DFT results

CsCl-type CsI in Pm-3m
functional: a fit to the RPA's screening (on r²SCAN's bands)
range-separation parameter: 1.16 Å⁻¹